DFT results

Calculations on PtS2 on MoSTe with r2SCAN+rVV10 yield an interlayer binding energy per unit area of 16.54 meV/Å², an interlayer spacing of 3.625 angstrom and an interfacial dipole shift of 0.218 eV.
Calculations on PtO2 on SnSe2 with r2SCAN+rVV10 yield an interlayer binding energy per unit area of 15.4 meV/Å², an interlayer spacing of 3.01 angstrom and an interfacial dipole shift of 0.192 eV.